Calculated properties

| Crystal | Symmetry | Theory | Result |
|---|---|---|---|
| orthorhombic Na4Mn2O5 | #70 | r2SCAN | antiferromagnetic ordering temperature 152 K; magnetic transition temperature from mean-field theory (MFT) 487 K; θ_CW -459 K; spin wave (SW) bandwidth W_SW 67 meV; maximum spin-wave velocity 25 km/s; magnon velocity (minimum) 1.6 km/s |
| orthorhombic Sr2NiHfS5 | #36 | r2SCAN | antiferromagnetic ordering temperature 66 K; magnetic transition temperature from mean-field theory (MFT) 221 K; θ_CW -173 K; spin wave (SW) bandwidth W_SW 69 meV; maximum spin-wave velocity 38 km/s; magnon velocity (minimum) 2.2 km/s |
| tetragonal TiVMoO6 | #102 | r2SCAN+U | antiferromagnetic ordering temperature 97 K; magnetic transition temperature from mean-field theory (MFT) 178 K; θ_CW 73 K; spin wave (SW) bandwidth W_SW 124 meV; maximum spin-wave velocity 9.4 km/s; magnon velocity (minimum) 6.3 km/s |
| monoclinic Mg2CoN2 | #12 | r2SCAN | antiferromagnetic ordering temperature 211 K; magnetic transition temperature from mean-field theory (MFT) 933 K; θ_CW -838 K; spin wave (SW) bandwidth W_SW 176 meV; maximum spin-wave velocity 58 km/s; magnon velocity (minimum) 17 km/s |
| monoclinic Li4Ca3Mn2N6 | #12 | r2SCAN | antiferromagnetic ordering temperature 74 K; magnetic transition temperature from mean-field theory (MFT) 411 K; θ_CW 259 K |
| tetragonal Cs2WSCl5 | #107 | r2SCAN+U+rVV10 | antiferromagnetic ordering temperature 2.8 K; magnetic transition temperature from mean-field theory (MFT) 6.5 K; θ_CW -5.1 K; spin wave (SW) bandwidth W_SW 3.7 meV; maximum spin-wave velocity 2.6 km/s |
| rhombohedral Ba3CaRuO6 | #167 | r2SCAN | antiferromagnetic ordering temperature 4.2 K; magnetic transition temperature from mean-field theory (MFT) 7.4 K; θ_CW -13 K; spin wave (SW) bandwidth W_SW 2.2 meV; maximum spin-wave velocity 1.6 km/s; magnon velocity (minimum) 0.72 km/s |
| tetragonal Hf5Fe4Ru | #123 | r2SCAN | antiferromagnetic ordering temperature 355 K; magnetic transition temperature from mean-field theory (MFT) 447 K; θ_CW 130 K |
| CaGdAlO4 | I4mm | r2SCAN | antiferromagnetic ordering temperature 1.0 K; magnetic transition temperature from mean-field theory (MFT) 3.3 K; θ_CW -5.3 K; spin wave (SW) bandwidth W_SW 0.25 meV; maximum spin-wave velocity 0.091 km/s |
| KTl2Ni2F7 | I4/mmm | r2SCAN+U | antiferromagnetic ordering temperature 117 K; magnetic transition temperature from mean-field theory (MFT) 222 K; θ_CW -233 K; spin wave (SW) bandwidth W_SW 57 meV; maximum spin-wave velocity 22 km/s |
| tetragonal Sc3AgIn2 | #123 | r2SCAN | antiferromagnetic ordering temperature 136 K; magnetic transition temperature from mean-field theory (MFT) 244 K; θ_CW 241 K; spin wave (SW) bandwidth W_SW 735 meV |
| monoclinic Mg5VO6 | #12 | r2SCAN+U | antiferromagnetic ordering temperature 5.7 K; magnetic transition temperature from mean-field theory (MFT) 11 K; θ_CW -21 K |
| monoclinic Ba2AlMoO6 | #12 | r2SCAN+U | antiferromagnetic ordering temperature 8.4 K; magnetic transition temperature from mean-field theory (MFT) 19 K; θ_CW -15 K |
| triclinic Mg2WMoO6 | #1 | r2SCAN | antiferromagnetic ordering temperature 206 K; magnetic transition temperature from mean-field theory (MFT) 323 K; θ_CW -86 K; spin wave (SW) bandwidth W_SW 193 meV; maximum spin-wave velocity 28 km/s; magnon velocity (minimum) 13 km/s |